Simulation summary

Within r2SCAN+rVV10, HfO2-SiO2-Sc2O3 glass (molar ratio 59.7:35.6:4.7) (remark: a learned potential made the glass) is found to have a density of 6.574 g/cm³, a Young's modulus of 114.093 GPa, a mean coordination of the cations of 5.488, a mean bond length of 1.984 Å and a formation energy of -3.446 eV/atom. LaInNa2IBr5 (P1) was studied in LDA, where its volume equals 33.0 Å³ per atom. AuRb3H4 (Pmmn) was studied in r²SCAN, where its energy above hull equals 34 meV/atom, its cohesive energy equals 2.13 eV/atom, its density equals 4.51 g/cm³ and its formation energy with spin-orbit coupling equals -0.256 eV/atom. Within r²SCAN, Zr6WPt (I4/mmm) is found to have a lattice constant a of 4.712 Å, a lattice constant c of 14.95 Å, a density of 9.271 g/cm³, a mean distance to the nearest neighbour of 2.928 Å, a shortest distance from Pt to its first shell of neighbours of 2.878 Å and a longest distance from Pt to its first shell of neighbours of 2.878 Å. Within r²SCAN, MoPt (Pmma) is found to have a states at the Fermi level per eV per atom of its element (Mo 4d) of 0.84 and a states at the Fermi level per eV per atom of its element (Pt 5d) of 0.45. Within r2SCAN+rVV10, C4H3KN2O4 (C2/c) is found to have a mean Bader basin volume (K) of 20.2 Å³, a mean Bader basin volume (C) of 7.6 Å³, a mean Bader basin volume (O) of 16.2 Å³, a mean Bader basin volume (N) of 9.9 Å³ and a mean Bader basin volume (H) of 6.4 Å³. Within r2SCAN+rVV10, TbH2Br (R-3m) is found to have a mean Bader charge (Tb) of 1.90 e, a mean Bader charge (H) of -0.63 e and a mean Bader charge (Br) of -0.65 e. K3BiSe3 (P213) (at 300 K) was studied in r2SCAN+rVV10, where its median free path (heat carriers) equals 16 nm, its median speed (heat carriers) equals 1.3 km/s and its median lifetime (heat carriers) equals 11 ps. CaY3H6 (R-3m) was studied in r2SCANh, where its mass that the first step gives off as H2 equals 1.93 %. Within r2SCAN with the gap of HSE06, with independent particles, Cu2HgO4 (I41/a) is found to have a film's extinction coefficient k at 365 nm of 1.63 and a film's refractive index n at 365 nm of 3.70. Rh3NbMg2 (P-3m1) was studied in r²SCAN, where its colour CIELAB (L*) equals 77, its colour CIELAB (a*) equals 0.00, its colour CIELAB (b*) equals -1 and its colour CIELAB (C*) equals 1. Li8SiO6 (P63cm) was studied in r²SCAN, where its strongest infrared line equals 500 cm-1, its strongest infrared line's intensity equals 1770 km/mol, its total infrared intensity equals 7264 km/mol and its highest polar longitudinal frequency equals 991 cm-1. Within r²SCAN, Zn5AuPd (P4/mmm) is found to have a width of hyperbolic range of 0.00 eV and a mean interband ε2 from 800 to 2500 nm of 38. Ag4PdSc5 (P4/mmm) was studied in r²SCAN, where its nearest neighbours (Sc–Pd) equals 2.87 Å and its nearest neighbours (Sc–Ag) equals 2.94 Å. Within r²SCAN, BiIrO4 (P21/c) is found to have a states at Fermi level with spin-orbit coupling of 0.48 per eV per atom. PuCe3O8 (R-3m) was studied in r²SCAN, where its energy above hull equals 0.0 meV/atom, its cohesive energy equals 6.84 eV/atom, its density equals 8.23 g/cm³ and its formation energy with spin-orbit coupling equals -3.696 eV/atom.